DFT results

Compound & Symmetry & Case & Theory & Remark & Result \\
\hline
Sc$_2$AlN$_3$ & No. 47 & - & HLE17 & - & directionally averaged hole effective mass (harmonic mean) 0.381 m₀ \\
Tl$_3$AgS$_2$ & No. 12 & - & r2SCAN+rVV10 & - & EFG tensor eigenvalue V$_{zz}$ for Ag -2.59 ×10²¹ V/m²; EFG asymmetry parameter η at the Ag site 0.01 \\
MgCdTe2 & R3m & Cd 3d5/2 core level & HSE06 & - & BE relative to the VBM 402.01 eV \\
P-4m2 HgCdTe$_2$(112) [zincblende (110)] with a P-3m1 MgCl$_2$(0001) overlayer, lattice match 2 & - & - & r2SCAN+rVV10 & - & work of separation W$_{sep}$ 0.132 J/m²; smallest cross-interface atomic separation 3.63 Å; interface dipole potential -0.0354 eV \\
RbK5I6 & C2/m & - & r2SCAN+rVV10 & - & hole effective mass m$_h$* at 3° to the [101] axis 2.3 m₀; b-axis hole effective mass 2.4 m₀; hole effective mass m$_h$* at 3° to the [10−1] axis 2.4 m₀ \\
SeO2Cl2 & Fdd2 & at 2 GPa & r2SCAN+D3(BJ) & - & average volume per atom 19.8 Å^3/atom \\
YMg$_3$Au$_4$ & No. 123 & - & r²SCAN & - & interband part of Im ε(ω) at a photon energy of 0.5 eV 95; interband part of Im ε(ω) at a photon energy of 0.75 eV 40; interband part of Im ε(ω) at a photon energy of 1 eV 27; interband part of Im ε(ω) at a photon energy of 1.25 eV 21; interband part of Im ε(ω) at a photon energy of 1.5 eV 20; interband part of Im ε(ω) at a photon energy of 2 eV 8.3 \\
SrNb$_4$O$_{11}$ & No. 182 & conduction electrons & HSE06 with spin–orbit coupling & - & peak thermoelectric power factor per relaxation time at 300 K 15 ×10¹⁰ W/(m K² s); peak thermoelectric power factor per relaxation time at 600 K 25 ×10¹⁰ W/(m K² s); peak thermoelectric power factor per relaxation time at 900 K 29 ×10¹⁰ W/(m K² s) \\
LaAuOTe & Cmme & - & r²SCAN & - & C11 123 GPa; C12 41.9 GPa; C13 61.0 GPa; C22 131 GPa; C23 43.5 GPa; C33 97.8 GPa \\
BaAg2AuZn & Imm2 & - & r²SCAN & - & wavelength of the dip in reflectivity 510 nm; reflectivity at the dip wavelength 61 % \\
MgZn$_2$SeO$_6$ & No. 15 & - & r²SCAN & - & maximum polar-mode LO frequency ω$_{LO}$ 767 cm^-1 \\
GdNiAl$_4$ & No. 63 & - & r²SCAN & - & magnitude of the Ni quadrupole coupling constant 6.86 MHz; highest Ni NQR frequency 3.91 MHz \\
Cr$_5$Rh$_6$Ir & No. 71 & - & r²SCAN & - & density of states at the Fermi level 0.82 per eV per atom \\
Fm-3m Al(110) on C2/m Ti8Se3(001) & - & - & r2SCAN+rVV10 & - & work of separation W$_{sep}$ 2.39 J/m²; smallest cross-interface atomic separation 2.54 Å; ΔΦ (Al relative to Ti$_8$Se$_3$) 0.385 eV \\
C$_8$H$_{10}$N$_4$NiO$_6$ & No. 14 & - & r2SCAN+rVV10 & - & DOS effective mass m$_d$* of the conduction band 16 m₀; N$_c$ at 300 K 1.6e+21 cm^-3; separation between the lowest conduction band and the next one of the same spin 0.08 eV; valence-band density-of-states effective mass 21 m₀; 300 K effective density of valence-band states N$_V$ 2.5e+21 cm^-3; energy offset ΔE to the next same-spin valence band 0.24 eV \\
Li$_4$MnAlO$_6$ & No. 5 & - & r2SCAN+U & - & 3d-projected electron count per Mn site in the occupied bands 4.8; E$_F$-referenced center of mass of the occupied Mn 3d partial DOS -3.65 eV; 3p-projected electron count per Al site in the occupied bands 0.6; E$_F$-referenced center of mass of the occupied Al 3p partial DOS -3.66 eV; 2p-projected electron count per O site in the occupied bands 5.1; E$_F$-referenced center of mass of the occupied O 2p partial DOS -2.24 eV \\
NaPb2AcS4 & I4/mmm & - & r2SCAN shifted to the HSE06 gap with spin–orbit coupling & - & calculated absorption onset energy minus bandgap 0.12 eV; direct absorption onset at α = 10 μm⁻¹ 1.82 eV; coefficient of direct absorption for 589 nm light 21 per μm; ideal solar cell efficiency η (thickness L = 0.5 μm, direct absorption) 17.9 % \\
GdFe4B & P6/mmm & - & r²SCAN & - & bulk modulus B$_0$ 147 GPa \\
AgPO3 & C2/m & on the lattice of AgAsO3 & HSE06 & - & calculated E$_{gap}$ 2.24 eV \\
La6PtAg5 & Cmmm & - & r²SCAN & - & unscreened plasma frequency 3.80 eV; square root of the mean-square Fermi velocity 4.42 ×10⁵ m/s; interconnect figure of merit ρλ 15.9 ×10⁻¹⁶ Ω m²; minimum plasma frequency 3.36 eV; maximum Drude plasma frequency 4.18 eV; resistivity × MFP along the best axis 13.1 ×10⁻¹⁶ Ω m² \\
SnSi$_3$CGe$_3$ & No. 25 & neutral germanium antisite on the tin site, 32-atom supercell, referenced to the pure elements & PET-OMat-S (machine-learned potential) & - & E$_{form}$ -0.50 eV \\
KBiIF3 & C2/m & - & r2SCAN shifted to the HSE06 gap with spin–orbit coupling & - & long-wavelength limit of the optical refractive index n$_∞$ 1.98; ε$_∞$ 3.92; real refractive index (589 nm) 2.09; long-wavelength birefringence 0.123; birefringence (λ = 589 nm) 0.181; ν$_d$ 10 \\
Fm-3m HoTe(100) on Fm-3m NdSb(100) & - & - & r2SCAN+rVV10 & - & work of separation W$_{sep}$ 0.517 J/m²; smallest cross-interface atomic separation 3.40 Å; ΔΦ (HoTe relative to NdSb) -0.601 eV \\
P-3m1 Ag2F(10-10) on R-3m NaInSe2(10-14) & - & - & r2SCAN+rVV10 & this method failed a lab check: work of separation & work of separation W$_{sep}$ 0.886 J/m² \\